With r²SCAN, we obtain for Ba2CdAl7 (P-4m2) an unscreened Drude plasma energy of 3.57 eV, a lowest bare plasma energy over all polarisations of 1.61 eV, a lowest plasmon frequency of 11.53 eV, an αs (opaque sample) of 41 %, a daylight transmittance of a 10 nm film of 14 % and a spectral width of the hyperbolic regime of 0.00 eV.
With r²SCAN, we obtain for Mg3InGa4 (Pmma, no. 51) an unscreened Drude plasma energy of 7.53 eV, a lowest bare plasma energy over all polarisations of 6.79 eV, a lowest plasmon frequency of 12.82 eV, a −ε′/ε″ (633 nm) of 1.6, an αs (opaque sample) of 12 % and a daylight transmittance of a 10 nm film of 13 %.
With r²SCAN, we obtain for V4NiGa (Cmmm, no. 65) an unscreened Drude plasma energy of 4.59 eV, a lowest bare plasma energy over all polarisations of 3.12 eV, a lowest plasmon frequency of 18.25 eV, a −ε′/ε″ (633 nm) of 0.08, an αs (opaque sample) of 38 % and a daylight transmittance of a 10 nm film of 21 %.
With r²SCAN, we obtain for Mg4PdAl (I422, no. 97) an unscreened Drude plasma energy of 5.85 eV, a lowest bare plasma energy over all polarisations of 5.61 eV, a lowest plasmon frequency of 11.90 eV, a −ε′/ε″ (633 nm) of 1.2, an αs (opaque sample) of 22 % and a daylight transmittance of a 10 nm film of 26 %.
Calculations on Hf2CAs (R3m, no. 160) with r²SCAN yield an unscreened Drude plasma energy of 4.11 eV, a lowest bare plasma energy over all polarisations of 3.10 eV, a lowest plasmon frequency of 20.15 eV, an αs (opaque sample) of 56 %, a daylight transmittance of a 10 nm film of 32 % and a spectral width of the hyperbolic regime of 0.47 eV.
Calculations on Cu4SnSb (F-43m, no. 216) with r²SCAN yield an unscreened Drude plasma energy of 7.40 eV, a lowest plasmon frequency of 14.77 eV, a −ε′/ε″ (633 nm) of 0.45, an αs (opaque sample) of 26 %, a daylight transmittance of a 10 nm film of 14 % and a mean ε2 over 800–2500 nm (interband only, no Drude term) of 33.
Calculations on Ru3Rh (P63/mmc, no. 194) with r²SCAN yield an unscreened Drude plasma energy of 7.59 eV, a lowest bare plasma energy over all polarisations of 7.31 eV, a lowest plasmon frequency of 10.41 eV, a −ε′/ε″ (633 nm) of 0.00, an αs (opaque sample) of 26 % and a daylight transmittance of a 10 nm film of 6 %.
Calculations on CaLaNi2 (Amm2, no. 38) with r²SCAN yield an unscreened Drude plasma energy of 3.47 eV, a lowest bare plasma energy over all polarisations of 2.85 eV, an αs (opaque sample) of 43 %, a daylight transmittance of a 10 nm film of 25 % and a mean ε2 over 800–2500 nm (interband only, no Drude term) of 32.
Calculations on Sc4P3 (R-3m, no. 166) with r²SCAN yield an unscreened Drude plasma energy of 2.44 eV, a lowest bare plasma energy over all polarisations of 0.99 eV, a lowest plasmon frequency of 16.85 eV, an αs (opaque sample) of 55 %, a daylight transmittance of a 10 nm film of 47 % and a spectral width of the hyperbolic regime of 0.09 eV.
Calculations on Mg4PtGa3 (Pmm2) with r²SCAN yield an unscreened Drude plasma energy of 5.85 eV, a lowest bare plasma energy over all polarisations of 3.55 eV, a lowest plasmon frequency of 13.22 eV, a −ε′/ε″ (633 nm) of 0.26, an αs (opaque sample) of 28 % and a daylight transmittance of a 10 nm film of 16 %.
With r²SCAN, we obtain for Ru2ZnGe (Fm-3m, no. 225) an unscreened Drude plasma energy of 6.98 eV, a lowest plasmon frequency of 1.88 eV, a width of the transparent window on the high-energy side of the plasmon of 0.00 eV, an αs (opaque sample) of 36 %, a daylight transmittance of a 10 nm film of 40 % and a mean ε2 over 800–2500 nm (interband only, no Drude term) of 12.
With r²SCAN, we obtain for Ti6Fe5 (Immm, no. 71) an unscreened Drude plasma energy of 4.23 eV, a lowest bare plasma energy over all polarisations of 3.92 eV, a lowest plasmon frequency of 10.28 eV, an αs (opaque sample) of 44 %, a daylight transmittance of a 10 nm film of 13 % and a spectral width of the hyperbolic regime of 0.00 eV.